DFT results

1. Y2AgAuO4 (space group P-6m2): r2SCAN meta-GGA strongest Raman line 606 cm-1, strongest Raman line percent of area 30, strongest Raman line efficiency 80 ×10⁻⁹ per cm per sr, total Raman efficiency 260 ×10⁻⁹ per cm per sr, mean electronic permittivity 4.87
2. W2FePt (space group I4/mmm): r2SCAN meta-GGA reflectance (450 nm) 59 %, reflectance (550 nm) 59 %, reflectance (633 nm) 63 %, reflectance (650 nm) 64 %
3. Y2ScCu2 (space group P4/mbm): r2SCAN meta-GGA nearest neighbours (Cu–Cu) 2.72 Å, nearest neighbours (Y–Cu) 2.94 Å, nearest neighbours (Sc–Cu) 3.05 Å
4. C11H10N2O (space group Cc): r2SCAN with spin–orbit coupling valence spin splitting 0.00 meV, conduction spin splitting 0.00 meV
5. C6H12N2PdS4 (space group P-1): HSE06+D3 volume 11 Å³/atom
6. Tl2PtF6 (space group Fm-3m): rev-vdW-DF2 (remark: doubtful: it includes the strain energy of another functional's geometry) energy of formation -1.7 eV/atom
7. Co2NiCuN (space group P4/mmm): r2SCAN meta-GGA resistivity times mean free path along worst axis 16.7 ×10⁻¹⁶ Ω m², spin polarisation of current 30 %
8. Zr4C2P (space group Cmcm): r2SCAN meta-GGA electrons per atom (filled shells, Zr 4d) 3.0, electrons per atom (filled shells, C 2p) 3.3, band centre from the Fermi level (filled shells, C 2p) -3.11 eV, electrons per atom (filled shells, P 3p) 3.8, band centre from the Fermi level (filled shells, P 3p) -4.05 eV
9. Ti2PdNiZn2In2 (space group P-4m2), on the lattice of Zr2PdNiZn2In2: r2SCAN meta-GGA density of states within about 0.2 eV of the Fermi level 0.525 states/eV per atom
10. rocksalt BaS (space group Fm-3m), interstitial H atom (H_i), under the most favorable growth conditions for the defect: r2SCAN+rVV10 with HSE06 band edges formation energy with Fermi level in mid gap 1.33 eV
11. MoNi2Al (space group P4/mmm), shear strain of +3% between the [110] and [001] directions: r2SCAN meta-GGA lowest optical phonon at the zone centre (negative if imaginary) 157.5 cm⁻¹
12. zincblende Si0.5Ge0.5 (space group F-43m), vacancy-F pair (V_Ge–F_i), ordered alloy: HSE06 hybrid DFT (remark: v_Ge–F_i(+1) can rearrange into a lower defect; v_Ge–F_i can rearrange into a lower defect; shallow levels aren't counted) highest stable charge 1 e
13. BaAu2SnSe3S (space group P1), temperature: 300 K: r2SCAN+rVV10 lattice thermal conductivity (a) 0.73 W/(m K), lattice thermal conductivity (b) 0.78 W/(m K), lattice thermal conductivity (c) 0.80 W/(m K)
14. BaPd8O16 (space group Pc): r2SCAN meta-GGA states at the Fermi level per eV per atom of its element (Ba 5d) 0.065, states at the Fermi level per eV per atom of its element (Pd 4d) 0.48, states at the Fermi level per eV per atom of its element (O 2p) 0.21
15. ordered CdTe0.8S0.2 (space group R3m): r2SCAN and r2SCAN+rVV10 (remark: signs depend on the cell's orientation) Pockels coefficient (r33) 6.13 pm/V, Pockels coefficient (r22) -3.60 pm/V, Pockels coefficient (r13) -1.59 pm/V, Pockels coefficient (r51) -1.50 pm/V
16. LiMg2AlS4 (space group I-42m), temperature: 300: r2SCAN meta-GGA lattice thermal conductivity in its best direction at 300 K by the Boltzmann equation in r2SCAN 21.09 W/(m K), mean lattice thermal conductivity with one isotope of each element at 300 K by the Boltzmann equation in r2SCAN 18.83 W/(m K), share of the heat-carrying phonons' scattering that is by four-phonon collisions at 300 K by the Boltzmann equation in r2SCAN 9.5 %, free path beyond which half of the heat is carried at 300 K by the Boltzmann equation in r2SCAN 102.4 nm, lattice thermal conductivity along a at 300 K by the Boltzmann equation in r2SCAN 17.08 W/(m K), lattice thermal conductivity along b at 300 K by the Boltzmann equation in r2SCAN 17.08 W/(m K)